1. orthorhombic tantalum iridium sulfide (TaIrS4) [#31]: r²SCAN+rVV10 CB effective mass mn* within the layers 0.76 m_0, me* (DOS) 3.0 m_0, CB effective density of states at 300 K 1.3e+20 per cm³, E_CB2 − E_CB1 0.00 eV, hole effective mass mp* 1.7 m_0, mh* (∥ layers) 1.3 m_0